Calculated properties

At the r²SCAN level, CsPuF3 (C2/m) shows a sizes of spin moments (with spin-orbit coupling, Pu) of 4.53 μB.
At the r2SCAN+U level, Mg2FeTaO6 (R3) shows a sizes of spin moments (with spin-orbit coupling, Fe) of 3.95 μB.
At the r2SCAN+rVV10 level, K3Y3PaS8 (R-3m) shows a sizes of spin moments (with spin-orbit coupling, Pa) of 0.81 μB and a net spin moment (with spin-orbit coupling) of 0.93 μB per formula unit.
According to r²SCAN, V6FeSn (Pm-3) has a sizes of spin moments (with spin-orbit coupling, Fe) of 2.28 μB.
According to r²SCAN, Ra2SrRuO6 (Fm-3m) has a sizes of spin moments (with spin-orbit coupling, Ru) of 1.06 μB.
According to r2SCAN+rVV10, AlCr2Te4 (Fd-3m) has a sizes of spin moments (with spin-orbit coupling, Cr) of 3.46 μB and a net spin moment (with spin-orbit coupling) of 7.00 μB per formula unit.
At the r2SCAN+rVV10 level, Eu4P2I3 (P-3m1) shows a sizes of spin moments (with spin-orbit coupling, Eu) of 6.65 μB and a net spin moment (with spin-orbit coupling) of 26.92 μB per formula unit.
At the r2SCAN+rVV10 level, K2TlUSe4 (P2/m) shows a sizes of spin moments (with spin-orbit coupling, U) of 1.25 μB.
At the r2SCAN+U level, TlNiPuF6 (P-31c) shows a sizes of spin moments (with spin-orbit coupling, Ni) of 1.74 μB and a sizes of spin moments (with spin-orbit coupling, Pu) of 4.24 μB.
At the r²SCAN level, Zr10NiSnSb4 (I422) shows a sizes of spin moments (with spin-orbit coupling, Ni) of 0.13 μB and a net spin moment (with spin-orbit coupling) of 0.00 μB per formula unit.
At the r²SCAN level, RbFeOsP2 (I-4m2) shows a sizes of spin moments (with spin-orbit coupling, Fe) of 2.05 μB.
At the r2SCAN+rVV10 level, NaNpSeS (R3m) shows a sizes of spin moments (with spin-orbit coupling, Np) of 3.48 μB.